First-principles data

trigonal ZnIn₂S₄ (space group P3m1) / r2SCAN+rVV10 / unit cell volume (Z = 1): 158.8 Å³
monoclinic Na₂Nb₄O₁₁ (space group C2/m) / r2SCAN+rVV10 / unit cell volume: 485.7 Å³ / number of atoms in the cell: 34
orthorhombic Mg₂Zn₂SnSiO₈ (space group Imm2) / PBE / unit cell volume: 305.4 Å³ / number of formula units Z: 2
hexagonal U₂Zr (space group P6/mmm) / PET-MAD-S 1.6 (machine-learned potential) / unit cell volume (Z = 1): 62.28 Å³
orthorhombic Mg₃SiO (space group Imma) / r²SCAN / unit cell volume (20 atoms): 291.2 Å³ / volume per atom: 14.56 Å³
VSbO5 (space group Pm) / LDA / unit cell volume (7 atoms): 86.70 Å³ / volume per atom: 12.39 Å³
tetragonal Hf₅Te₄ (space group I4/m) / r²SCAN / unit cell volume: 436.0 Å³ / number of atoms in the cell: 18
monoclinic HgUO₄ (space group P2₁/c) / r²SCAN / unit cell volume: 179.8 Å³ / number of atoms in the cell: 12